With PET-OMAD-S (machine-learned potential), we obtain for orthorhombic IrCu2Al4 (space group Cmmm) a lowest optical phonon frequency at Γ (imaginary shown as negative) of 86.64 1/cm, an average linear thermal expansion coefficient at room temperature of 13.41 ×10⁻⁶ K⁻¹, a macroscopic Grüneisen parameter at room temperature of 2.049, a molar heat capacity at constant pressure and 300 K of 161.63 J/(mol K) and a S(298.15 K) of 194.25 J/(mol K).

With DFT (PBEsol), we obtain for alpha-cristobalite silicon(IV) oxide (SiO2) (space group P43212) a lowest optical phonon frequency at Γ (imaginary shown as negative) of 45.13 1/cm, an average linear thermal expansion coefficient at room temperature of 28.29 ×10⁻⁶ K⁻¹, a CTE perpendicular to c at room temperature of 22.06 ×10⁻⁶ K⁻¹, a macroscopic Grüneisen parameter at room temperature of 0.628, a molar heat capacity at constant pressure and 300 K of 46.14 J/(mol K) and a S(298.15 K) of 47.25 J/(mol K). Experimentally, SiO2 (P43212) has a linear thermal expansion coefficient of 12.5 10⁻⁶/K (α-cristobalite, 293 to 373 K), a heat capacity of 45 J/(mol K) (low cristobalite, 298 K) and a standard entropy of 43.4 J/(mol K) (α-cristobalite, 298 K). Experimentally, SiO2 (α-quartz, P3121) has a Grüneisen parameter of 0.69 (single crystal, 298 K).